Computed values

Within r2SCAN, NaCuTe (P63/mmc, No. 194) is found to have an electronic permittivity of 7.65.

Zn-doped (10^18.2 cm⁻³) GaSb alloyed with 20% GaAs and grown at 450 °C with an anion share of 0.3 was studied in HSE (33% exact exchange) defect energies in mass action, where its log10 of the holes per cm³ equals 18.20 and its supersaturation equals -0.539 eV.